First-principles data

According to rVV10, MoTi2Te6 [C2/m, no. 12] has a volume of the unit cell (Z = 2) of 498.2 Å³.

At the r2SCAN+rVV10 level, NiTiGe half-Heusler shows a unit cell volume of 175.8 Å³, a number of atoms in the cell of 12 and a volume per atom of 14.65 Å³.

At the CHGNet 0.3.0 (machine-learned potential) level, NiRhCo2P2 [P-62m, no. 189] shows a cell volume of 209.9 Å³, a number of formula units Z of 3 and a volume per atom of 11.66 Å³.

According to r2SCAN, GaCo3Fe2 [P-3m1, no. 164] has a unit cell volume of 137.0 Å³ and a number of formula units Z of 2.

At the r2SCAN level, MgLiGe [F-43m, no. 216] shows a conventional cell volume (12 atoms) of 247.2 Å³.

According to PET-OMat-S (machine-learned potential), ordered MgS0.5Se0.5 [P3m1, no. 156] has a unit cell volume of 99.84 Å³ and a number of atoms in the cell of 4.

At the r2SCAN+SOC level, AgCdAlS3 [Cm] shows a cell volume V (Z = 2) of 271.1 Å³.

According to r2SCAN+U, FeZn3O4 [Pca21, no. 29] has a volume of the conventional unit cell (Z = 4) of 383.4 Å³.